Simulation summary

r2SCAN run on Mn2FeB4 [Pmmm, #47] finished: total spin moment = 6.66 μB/formula unit
r2SCAN run on TaNiP [Pnma, #62] finished: total spin moment = 0.00 μB/formula unit
PBEsol run on VInO2 [R-3m, #166] (remark: another spin order may be lower) finished: total spin moment = 1.67 μB/formula unit
r²SCAN+U run on MgMnV2O8 [C2/m] (remark: the magnetic order is undecided) finished: total spin moment = 3.0 μB/formula unit
r²SCAN+rVV10 run on Na3TlAg2O6 [C2/m, #12] finished: total spin moment = 0.00 μB/formula unit
LDA run on Cs2NaVCl6 [Fm-3m, #225] finished: total spin moment = 2.0 μB/formula unit
r2SCAN run on Mg4Al6O12S [I-43m, #217] finished: total spin moment = 0.00 μB/formula unit
PBEsol run on MnAu2Ag [I-4m2, #119] (remark: other calculations of this phase find no net moment) finished: total spin moment = 4.21 μB/formula unit
r2SCAN run on Na2LiAu3 [P6_3/mmc, #194] finished: total spin moment = 0.00 μB/formula unit
HSEsol run on NaCoF4 [Cmmm, #65] (remark: another spin order may be lower) finished: total spin moment = 4.00 μB/formula unit
r2SCAN run on KSrPd3Au [R3m, #160] finished: total spin moment = 0.00 μB/formula unit
r2SCAN run on Ba2MgPoO6 [Fm-3m, #225] finished: total spin moment = 0.00 μB/formula unit
PBEsol run on SrPuO4 [R-3m] (remark: another spin order may be lower) finished: total spin moment = 2.00 μB/formula unit
HSEsol run on Y2Co2Te [P-6m2, #187] (remark: another spin order may be lower) finished: total spin moment = 2.69 μB/formula unit
WC run on PdRuFe4 [Cmme, #67] (remark: another spin order may be lower) finished: total spin moment = 8.57 μB/formula unit
r2SCAN run on SrHf2N3 [P-3m1] finished: total spin moment = 0.00 μB/formula unit
r²SCAN+rVV10 run on Cs2Sc4O7 [P2_1/c, #14] finished: total spin moment = 0.00 μB/formula unit
r²SCAN+rVV10 run on MgAg6Sn [P4/mmm, #123] finished: total spin moment = 0.00 μB/formula unit
r²SCAN+U run on Cu4FeGa3Rh2O11 [P3m1, #156] (remark: the magnetic order is undecided) finished: total spin moment = 0.00 μB/formula unit
r2SCAN run on TiVI6 [P-31m, #162] (remark: not the ground state) finished: total spin moment = 3.00 μB/formula unit
r2SCAN run on TiIrSbO6 [P4_2nm, #102] finished: total spin moment = 0.00 μB/formula unit
r2SCAN run on VPt7Ge2 [I4/mmm, #139] (remark: other calculations of this phase find no net moment) finished: total spin moment = 1.65 μB/formula unit
PBEsol run on Fe5Co4Ge [C2/m] finished: total spin moment = 18.83 μB/formula unit
r²SCAN+U run on Ba2UTiO6 [I4/mmm, #139] finished: total spin moment = 0.00 μB/formula unit